At the hybrid DFT (HSE06) level, a neutral V_Ti center in tantalum tungsten titanium carbide (Ta3WTi2C6) [P-1] (24-atom cell, from the pure elements) (remark: doubtful: it includes the strain energy of another functional's geometry) shows an E_form of 6.17 eV.

According to r2SCAN+D3(BJ), a neutral W-on-Ta antisite (14-fold site) in Ta2NbW4 [Cm] (28-atom cell, from the pure elements) has an E_form of -0.17 eV.

At the DFT (r2SCAN) level, a neutral Zn-on-Ga antisite in Sc4RhZnGa2 [R-3m] (32-atom cell, from the pure elements) shows an E_form of 0.44 eV.

According to DFT (r2SCAN), a neutral B vacancy (site 3 of 3) in GaBPSb [Cm] (24-atom cell, from the pure elements) has an E_form of 0.33 eV.

At the r2SCAN+rVV10 level, a neutral Bi vacancy in Bi2S3 [R-3m] (Bi-rich) shows an E_form of 3.11 eV.

At the DFT (r2SCAN) level, a neutral V_Si center in lanthanum nickel silicide (LaNiSi) [I4_1md] (Si-rich) shows an E_form of 2.43 eV.

At the SCAN+rVV10 level, a neutral C_i center in intermetallic Mg6GaSn [P4/mmm] (32-atom cell, from the pure elements) (remark: doubtful: it includes the strain energy of another functional's geometry) shows an E_form of 0.33 eV.

According to DFT (PBEsol), a neutral As vacancy (site 4 of 5) in InGaAl3As5 [Cm] (30-atom cell, from the pure elements) has an E_form of 3.40 eV.

According to HSE06+D3(BJ), a neutral V_Ga center (site 6 of 6) in Ga2TeSe [P3m1] (36-atom cell, from the pure elements) (remark: doubtful: it includes the strain energy of another functional's geometry) has an E_form of 2.42 eV.

At the r2SCAN+U level, a neutral V_Mn center in MnBO3 [C2/c] (Mn-rich) shows an E_form of 7.27 eV.

According to PET-OMat-S (machine-learned potential), a neutral V_C center (next to 3 Hf and 3 Mo) in Hf3MoC2Si2 [P3m1] (32-atom cell, from the pure elements) has an E_form of 1.84 eV.

According to r2SCAN+D3(BJ)-ATM, a neutral V_P center (site 4 of 4) in indium gallium phosphide (In7GaP8) [Fmm2] (32-atom cell, from the pure elements) has an E_form of 2.87 eV.

According to DFT (PBEsol), a neutral V_Mn center in cesium manganese fluoride (CsMnF4) [P4/n] (24-atom cell, from the pure elements) (remark: doubtful: the cell, or its vacuum, may be too small for this result) has an E_form of 6.56 eV.

At the hybrid DFT (HSE06) level, a neutral V_Ge center (site 2 of 3) in Sn3Si4Ge7 [R3] (28-atom cell, from the pure elements) (remark: doubtful: it includes the strain energy of another functional's geometry) shows an E_form of 3.51 eV.

At the r2SCAN+SOC level, a neutral Nb-on-Al antisite in NbPd2Al [P4/mmm] (32-atom cell, from the pure elements) (remark: doubtful: it includes the strain energy of another functional's geometry) shows an E_form of 2.67 eV.

According to hybrid DFT (HSE06), a neutral Mg_Zn center (site 4 of 4) in magnesium mercury zinc sulfide (MgHgZn4S6) [P3m1] (36-atom cell, from the pure elements) has an E_form of -1.23 eV.